Simulation summary

CoMnFeS4 in P4122 by DFT-r2SCAN => mass per unit volume 4.14 g/cm3